r2SCAN run on Mo2 Ta1 Ti2 W1 (P4/mmm) finished: unit-cell volume = 96.45 Å³, number of formula units Z = 1
PBE run on tantalum diboride (P63/mmc) finished: unit-cell volume = 118.0 Å³, number of atoms in the cell = 12
r2SCAN run on Pd3 Pt2 (I4/mmm) finished: unit-cell volume = 150.9 Å³, number of atoms in the cell = 10
PET-OMat-S+D3(BJ) (machine-learned potential) run on Be2Cd2HgTe5 (R3m) finished: unit-cell volume (hexagonal axes) = 880.3 Å³, number of formula units Z = 3
r2SCAN+rVV10 run on Br8 Hg1 Li3 Na3 (R-3m) finished: unit-cell volume (hexagonal axes) = 1099 Å³, number of atoms in the cell = 45
HSE06 run on Al1 As1 Ga1 In1 P2 (C2) finished: unit-cell volume (Z = 4) = 549.8 Å³, volume per atom = 22.91 Å³
HISS+SOC run on Hg1 Pb6 S1 Te6 (R3m) (remark: doubtful: this method may have relaxed the cell to another structure than the given one) finished: unit-cell volume (hexagonal axes, Z = 3) = 1393 Å³
PET-OMat-S (machine-learned potential) run on La2 Ru4 Si3 Zn1 (P-4m2) finished: unit-cell volume (Z = 1) = 179.2 Å³, volume per atom = 17.92 Å³